DFT results

Boltzmann equation in r²SCAN predicts that Zn2Sn2Sb3P in C2 has a share of the lattice thermal conductivity that is tunnelling between modes at 300 K by the Boltzmann equation in r2SCAN of 1.00 %, a ratio of the best direction's lattice thermal conductivity to the worst's at 300 K by the Boltzmann equation in r2SCAN of 1.08, a lattice thermal conductivity in its worst direction at 300 K by the Boltzmann equation in r2SCAN of 9.98 W/(m K), a mean width of the phonons, as a share of their frequency, at 300 K by the Boltzmann equation in r2SCAN of 0.70 % and a mean lattice thermal conductivity at 300 K by the Boltzmann equation in r2SCAN of 10.40 W/(m K).
Boltzmann equation in r²SCAN+rVV10 gives trigonal PRbSe3 in P3121 a share of the lattice thermal conductivity that is tunnelling between modes at 300 K by the Boltzmann equation in r2SCAN of 56.98 %, a ratio of the best direction's lattice thermal conductivity to the worst's at 300 K by the Boltzmann equation in r2SCAN of 1.56, a lattice thermal conductivity in its worst direction at 300 K by the Boltzmann equation in r2SCAN of 0.25 W/(m K), a mean width of the phonons, as a share of their frequency, at 300 K by the Boltzmann equation in r2SCAN of 7.00 % and a mean lattice thermal conductivity at 300 K by the Boltzmann equation in r2SCAN of 0.30 W/(m K).
Boltzmann equation in r²SCAN predicts that monoclinic Au2MgO4Pt in P2/m has a share of the lattice thermal conductivity that is tunnelling between modes at 300 K by the Boltzmann equation in r2SCAN of 0.36 %, a ratio of the best direction's lattice thermal conductivity to the worst's at 300 K by the Boltzmann equation in r2SCAN of 2.52, a lattice thermal conductivity in its worst direction at 300 K by the Boltzmann equation in r2SCAN of 12.94 W/(m K), a mean width of the phonons, as a share of their frequency, at 300 K by the Boltzmann equation in r2SCAN of 0.69 %, a mean lattice thermal conductivity at 300 K by the Boltzmann equation in r2SCAN of 25.82 W/(m K) and a mean lattice thermal conductivity in r2SCAN at 300 K in grains of 20 nm of 6.57 W/(m K).
Boltzmann equation in r²SCAN predicts that orthorhombic MgSiN2 in Pna21 has a share of the lattice thermal conductivity that is tunnelling between modes at 300 K by the Boltzmann equation in r2SCAN of 0.53 %, a ratio of the best direction's lattice thermal conductivity to the worst's at 300 K by the Boltzmann equation in r2SCAN of 1.13, a lattice thermal conductivity in its worst direction at 300 K by the Boltzmann equation in r2SCAN of 53.65 W/(m K), a mean width of the phonons, as a share of their frequency, at 300 K by the Boltzmann equation in r2SCAN of 0.41 % and a mean lattice thermal conductivity in r2SCAN at 300 K of 58.3 W/(m K). Experiment gives MgSiN2 (Pna21) a thermal conductivity of 21.9 W/(m K) (ceramic).
Boltzmann equation in r²SCAN gives ilmenite-type zinc metatitanate in R-3 a share of the lattice thermal conductivity that is tunnelling between modes at 300 K by the Boltzmann equation in r2SCAN of 9.17 %, a ratio of the best direction's lattice thermal conductivity to the worst's at 300 K by the Boltzmann equation in r2SCAN of 1.20, a lattice thermal conductivity in its worst direction at 300 K by the Boltzmann equation in r2SCAN of 5.37 W/(m K), a mean width of the phonons, as a share of their frequency, at 300 K by the Boltzmann equation in r2SCAN of 3.19 %, a mean lattice thermal conductivity at 300 K by the Boltzmann equation in r2SCAN of 6.09 W/(m K) and a mean lattice thermal conductivity in r2SCAN at 300 K in grains of 50 nm of 3.6 W/(m K).
Boltzmann equation in r²SCAN+rVV10 predicts that monoclinic AgAlCd2S2Se2 in Cm has a share of the lattice thermal conductivity that is tunnelling between modes at 300 K by the Boltzmann equation in r2SCAN of 11.90 %, a ratio of the best direction's lattice thermal conductivity to the worst's at 300 K by the Boltzmann equation in r2SCAN of 2.03, a lattice thermal conductivity in its worst direction at 300 K by the Boltzmann equation in r2SCAN of 0.65 W/(m K), a mean width of the phonons, as a share of their frequency, at 300 K by the Boltzmann equation in r2SCAN of 4.78 % and a mean lattice thermal conductivity at 300 K by the Boltzmann equation in r2SCAN of 0.93 W/(m K).
Boltzmann equation in r²SCAN predicts that hexagonal tricalcium silicate in P63mc has a share of the lattice thermal conductivity that is tunnelling between modes at 300 K by the Boltzmann equation in r2SCAN of 11.49 %, a ratio of the best direction's lattice thermal conductivity to the worst's at 300 K by the Boltzmann equation in r2SCAN of 1.01, a lattice thermal conductivity in its worst direction at 300 K by the Boltzmann equation in r2SCAN of 3.54 W/(m K), a mean width of the phonons, as a share of their frequency, in r2SCAN at 300 K of 2.5 % and a mean lattice thermal conductivity at 300 K by the Boltzmann equation in r2SCAN of 3.55 W/(m K).
Boltzmann equation in r²SCAN gives orthorhombic potassium trisulfide in Cmc21 a share of the lattice thermal conductivity that is tunnelling between modes at 300 K by the Boltzmann equation in r2SCAN of 19.12 %, a ratio of the best direction's lattice thermal conductivity to the worst's at 300 K by the Boltzmann equation in r2SCAN of 1.24, a lattice thermal conductivity in r2SCAN at 300 K in the worst direction of 0.80 W/(m K), a mean width of the phonons, as a share of their frequency, at 300 K by the Boltzmann equation in r2SCAN of 4.58 % and a mean lattice thermal conductivity at 300 K by the Boltzmann equation in r2SCAN of 0.92 W/(m K).
Boltzmann equation in r²SCAN gives orthorhombic barium cerate in Pnma a share of the lattice thermal conductivity that is tunnelling between modes at 300 K by the Boltzmann equation in r2SCAN of 22.03 %, a ratio of the best direction's lattice thermal conductivity to the worst's at 300 K by the Boltzmann equation in r2SCAN of 1.09, a lattice thermal conductivity in its worst direction at 300 K by the Boltzmann equation in r2SCAN of 1.80 W/(m K), a mean width of the phonons, as a share of their frequency, at 300 K by the Boltzmann equation in r2SCAN of 5.04 % and a mean lattice thermal conductivity in r2SCAN at 300 K of 1.9 W/(m K).
Boltzmann equation in r²SCAN+rVV10 gives rhombohedral S3SeZn4 in R3m a share of the lattice thermal conductivity that is tunnelling between modes at 300 K by the Boltzmann equation in r2SCAN of 2.00 %, a ratio of the best direction's lattice thermal conductivity to the worst's at 300 K by the Boltzmann equation in r2SCAN of 1.12, a lattice thermal conductivity in its worst direction at 300 K by the Boltzmann equation in r2SCAN of 17.73 W/(m K), a mean width of the phonons, as a share of their frequency, at 300 K by the Boltzmann equation in r2SCAN of 1.60 %, a mean lattice thermal conductivity at 300 K by the Boltzmann equation in r2SCAN of 19.11 W/(m K) and a mean lattice thermal conductivity in r2SCAN with dispersion forces at 300 K in grains of 20 nm of 3.45 W/(m K).
Boltzmann equation in r²SCAN+rVV10 predicts that orthorhombic chromium antimony trisulfide in Pnma has a share of the lattice thermal conductivity that is tunnelling between modes at 300 K by the Boltzmann equation in r2SCAN of 5.15 % and a mean width of the phonons, as a share of their frequency, at 300 K by the Boltzmann equation in r2SCAN of 1.69 %.